First-principles data

Calculations on CuCsCl2 [R-3m] with r²SCAN+rVV10 yield a conduction-band effective mass parallel to the ab plane of 0.81 m₀ and an electron effective mass along [001] of 0.54 m₀. With r²SCAN+rVV10, we obtain for C16H19NO4 [P21] an effective mass of electrons along the crystallographic b axis of 17 m₀. Calculations on CuN4S4Cl2 [Pnma] with r²SCAN+rVV10 yield an effective mass of electrons along the crystallographic b axis of 8.3 m₀ and an electron effective mass along [001] of 27 m₀. Calculations on TaNpNaO6 [P-31c] with DFT-r2SCAN yield a conduction-band effective mass parallel to the ab plane of 13 m₀.